DFT results

According to PBE+D3(BJ), NbMoS4 in P-6m2 has a cell volume (6 atoms) of 107.5 Å³ and a volume per atom of 17.92 Å³.
According to r2SCAN, TiFeCo4 in F-43m has a cell volume V (24 atoms) of 287.5 Å³.